First-principles data

Q: What does r2SCAN+U and HSE06 give for Ag2ZnMnO4 (space group P2/m, No. 10)?
A: The clamped-ion dielectric permittivity ε(∞) is 6.68, the ionic part of the relative permittivity is 5.16, the refractive index n is 2.58, the birefringence is 0.220, the below-bandgap Fresnel reflectance is 0.195 and the αel is 15.0 Å³ per formula unit.

Task: estimate the r2SCAN result for sodalite-type Li4Al3Ge3O12Br.
Answer: clamped-ion dielectric permittivity ε(∞) 2.56, ionic part of the relative permittivity 2.78, refractive index n 1.60, birefringence 0.000, below-bandgap Fresnel reflectance 0.053 and αel 26.4 Å³ per formula unit

Q: What does HSE06 give for MgV2O6 (magnesium metavanadate) (space group C2/m, No. 12)?
A: The clamped-ion dielectric permittivity ε(∞) is 3.64, the refractive index n is 1.91, the birefringence is 0.238, the below-bandgap Fresnel reflectance is 0.098 and the αel is 13.0 Å³ per formula unit.

As measured, LiAlO2 (phase not stated) has a refractive index of 1.624 (at 589 nm, in the basal plane).
Q: What does HSE06 give for LiAlO2 (space group I41/amd)?
A: The clamped-ion dielectric permittivity ε(∞) is 2.99, the refractive index n is 1.73, the birefringence is 0.009, the below-bandgap Fresnel reflectance is 0.071 and the αel is 2.95 Å³ per formula unit.

Task: estimate the HSE06 result for Rb2SbF5 (rubidium pentafluoroantimonate(III)) (space group Cmcm, No. 63).
Answer: clamped-ion dielectric permittivity ε(∞) 2.28, refractive index n 1.51, birefringence 0.050, below-bandgap Fresnel reflectance 0.041 and αel 10.6 Å³ per formula unit

Q: What does r2SCAN and r2SCAN+rVV10 give for Y3AlSe6 (space group Cmc2_1, No. 36)?
A: The clamped-ion dielectric permittivity ε(∞) is 6.64, the ionic part of the relative permittivity is 6.11, the refractive index n is 2.58, the birefringence is 0.059, the below-bandgap Fresnel reflectance is 0.194 and the αel is 40.1 Å³ per formula unit.

Task: estimate the r2SCAN+U and HSE06 result for Ba3Fe2Ge4O14 (space group C2, No. 5).
Answer: clamped-ion dielectric permittivity ε(∞) 3.47, ionic part of the relative permittivity 9.49, refractive index n 1.86, birefringence 0.082, below-bandgap Fresnel reflectance 0.091 and αel 36.0 Å³ per formula unit

Task: estimate the HSE06 result for Cs3ReO5 (space group Cmcm).
Answer: clamped-ion dielectric permittivity ε(∞) 3.02, refractive index n 1.74, birefringence 0.109, below-bandgap Fresnel reflectance 0.073 and αel 18.8 Å³ per formula unit

Task: estimate the HSE06 result for Ag3PS4 (space group Pmn21).
Answer: clamped-ion dielectric permittivity ε(∞) 5.83, refractive index n 2.42, birefringence 0.050, below-bandgap Fresnel reflectance 0.172 and αel 25.3 Å³ per formula unit

Q: What does r2SCAN give for Ba4CaCu2O6(CO3) (space group Amm2)?
A: The clamped-ion dielectric permittivity ε(∞) is 4.08, the ionic part of the relative permittivity is 10.4, the refractive index n is 2.02, the birefringence is 0.112, the below-bandgap Fresnel reflectance is 0.114 and the αel is 32.9 Å³ per formula unit.

Q: What does r2SCAN give for ZrSe2 (zirconium(IV) selenide) (space group P2_1/m, No. 11)?
A: The clamped-ion dielectric permittivity ε(∞) is 11.6, the ionic part of the relative permittivity is 7.73, the refractive index n is 3.40, the birefringence is 0.455, the below-bandgap Fresnel reflectance is 0.298 and the αel is 13.2 Å³ per formula unit.

Q: What does HSE06 give for NaMg2(SO3)2(OH)·H2O (space group P-1, No. 2)?
A: The clamped-ion dielectric permittivity ε(∞) is 2.48, the refractive index n is 1.57, the birefringence is 0.073, the below-bandgap Fresnel reflectance is 0.050 and the αel is 13.6 Å³ per formula unit.

Q: What does HSE06 give for Li2CoGeS4 (space group Pc)?
A: The clamped-ion dielectric permittivity ε(∞) is 4.70, the refractive index n is 2.17, the birefringence is 0.055, the below-bandgap Fresnel reflectance is 0.136 and the αel is 20.9 Å³ per formula unit.

Q: What does r2SCAN+U and HSE06 give for InVSbO6 (space group C2/c, No. 15)?
A: The clamped-ion dielectric permittivity ε(∞) is 4.59, the ionic part of the relative permittivity is 13.4, the refractive index n is 2.14, the birefringence is 0.258, the below-bandgap Fresnel reflectance is 0.132 and the αel is 13.5 Å³ per formula unit.

Task: estimate the HSE06 result for BaAu2SiS4 (space group I222, No. 23).
Answer: clamped-ion dielectric permittivity ε(∞) 5.61, refractive index n 2.37, birefringence 0.178, below-bandgap Fresnel reflectance 0.165 and αel 27.7 Å³ per formula unit

Q: What does r2SCAN and r2SCAN+rVV10 give for Ba3Sr3As4P2 (space group P-62m, No. 189)?
A: The clamped-ion dielectric permittivity ε(∞) is 7.12, the ionic part of the relative permittivity is 5.00, the refractive index n is 2.67, the birefringence is 0.490, the below-bandgap Fresnel reflectance is 0.207 and the αel is 62.1 Å³ per formula unit.

Task: estimate the HSE06 result for SiPN3 (space group Cc, No. 9).
Answer: clamped-ion dielectric permittivity ε(∞) 3.84, refractive index n 1.96, birefringence 0.116, below-bandgap Fresnel reflectance 0.105 and αel 6.51 Å³ per formula unit

Task: estimate the r2SCAN and r2SCAN+rVV10 result for ZnInAlTe3Se (space group P1, No. 1).
Answer: clamped-ion dielectric permittivity ε(∞) 7.76, ionic part of the relative permittivity 2.80, refractive index n 2.79, birefringence 0.128, below-bandgap Fresnel reflectance 0.223 and αel 34.9 Å³ per formula unit

Task: estimate the r2SCAN result for HoN (space group Fm-3m).
Answer: clamped-ion dielectric permittivity ε(∞) 10.5, ionic part of the relative permittivity 91.2, refractive index n 3.24, birefringence 0.000, below-bandgap Fresnel reflectance 0.279 and αel 5.18 Å³ per formula unit

Task: estimate the r2SCAN result for BaTb2O4 (space group Pnma, No. 62).
Answer: clamped-ion dielectric permittivity ε(∞) 4.07, ionic part of the relative permittivity 14.7, refractive index n 2.02, birefringence 0.034, below-bandgap Fresnel reflectance 0.114 and αel 13.3 Å³ per formula unit

Q: What does r2SCAN and r2SCAN+rVV10 give for Bi4GeTe6S (space group P-3m1, No. 164)?
A: The clamped-ion dielectric permittivity ε(∞) is 24.3, the ionic part of the relative permittivity is 141, the refractive index n is 4.93, the birefringence is 1.120, the below-bandgap Fresnel reflectance is 0.439 and the αel is 81.7 Å³ per formula unit.

Task: estimate the r2SCAN+U and HSE06 result for BaNiRuO6 (space group C2, No. 5) (remark: has imaginary modes).
Answer: clamped-ion dielectric permittivity ε(∞) 6.51, refractive index n 2.55, birefringence 0.941, below-bandgap Fresnel reflectance 0.191, αel 19.7 Å³ per formula unit and highest polar longitudinal optical phonon frequency 746 cm^-1

Q: What does r2SCAN give for SrV2O6 (strontium metavanadate) (space group Pnma, No. 62)?
A: The clamped-ion dielectric permittivity ε(∞) is 4.33, the ionic part of the relative permittivity is 11.3, the refractive index n is 2.08, the birefringence is 0.244, the below-bandgap Fresnel reflectance is 0.123 and the αel is 14.1 Å³ per formula unit.

Q: What does r2SCAN+U give for Li5Cu3Ti4O12 (space group C2/m, No. 12)?
A: The clamped-ion dielectric permittivity ε(∞) is 5.25, the min. optical phonon freq. (Γ point) is 68 cm^-1, the maximum zone-center phonon frequency with LO-TO splitting is 784 cm^-1, the lowest polar transverse optical phonon frequency ωTO is 74 cm^-1 and the zero-frequency birefringence is 2.18.

Q: What does HSE06 give for Ge4SiS6 (space group Cc, No. 9)?
A: The clamped-ion dielectric permittivity ε(∞) is 7.06, the refractive index n is 2.66, the birefringence is 0.176, the below-bandgap Fresnel reflectance is 0.205 and the αel is 41.6 Å³ per formula unit.

Task: estimate the HSE06 result for LaAgTe2 (space group P2_1/c, No. 14).
Answer: clamped-ion dielectric permittivity ε(∞) 9.95, refractive index n 3.15, birefringence 0.160, below-bandgap Fresnel reflectance 0.269 and αel 21.3 Å³ per formula unit

Task: estimate the r2SCAN and r2SCAN+rVV10 result for β-K2Hg3Ge2S8.
Answer: clamped-ion dielectric permittivity ε(∞) 5.09, ionic part of the relative permittivity 4.63, refractive index n 2.26, birefringence 0.283, below-bandgap Fresnel reflectance 0.149 and αel 52.9 Å³ per formula unit

Q: What does r2SCAN and HSE06 give for Y3RuO7 (space group C222_1, No. 20)?
A: The clamped-ion dielectric permittivity ε(∞) is 4.98, the ionic part of the relative permittivity is 21.2, the refractive index n is 2.23, the birefringence is 0.026, the below-bandgap Fresnel reflectance is 0.145 and the αel is 19.3 Å³ per formula unit.

In experiments on Ca4GdO(BO3)3 (Cm), the size of the birefringence is 0.033 (single crystal, at 1064 nm).
Task: estimate the r2SCAN and HSE06 result for Ca4GdO(BO3)3 (calcium gadolinium oxoborate) (space group Cm, No. 8).
Answer: clamped-ion dielectric permittivity ε(∞) 2.92, ionic part of the relative permittivity 7.43, refractive index n 1.71, birefringence 0.034, below-bandgap Fresnel reflectance 0.069 and αel 21.0 Å³ per formula unit

Task: estimate the HSE06 result for CsGd(CO3)2 (space group P-1, No. 2).
Answer: clamped-ion dielectric permittivity ε(∞) 2.76, refractive index n 1.66, birefringence 0.073, below-bandgap Fresnel reflectance 0.062 and αel 12.6 Å³ per formula unit

Q: What does HSE06, on the structure from r2SCAN+U give for CrTiO3(OH) (space group Pmc2_1, No. 26)?
A: The clamped-ion dielectric permittivity ε(∞) is 4.63.

Q: What does HSE06 give for SrMgP2O7 (strontium magnesium diphosphate) (space group P2_1/c, No. 14)?
A: The clamped-ion dielectric permittivity ε(∞) is 2.51, the refractive index n is 1.59, the birefringence is 0.009, the below-bandgap Fresnel reflectance is 0.051 and the αel is 11.2 Å³ per formula unit.